Simulation summary

crystal; symmetry; method; result
orthorhombic Ba(OCN)I; Pnma, #62; HSE06; "calculated smallest direct gap 5.64 eV; bandgap calculated with spin–orbit coupling (SOC) 5.33 eV"
orthorhombic BaInS2Cl; Pmc21, #26; HSE06; calculated smallest direct gap 2.94 eV
orthorhombic RbBOF2; Cmc21, #36; HSE06; calculated smallest direct gap 7.38 eV
VMoS2Br2; Imm2; HSE06; calculated smallest direct gap 1.32 eV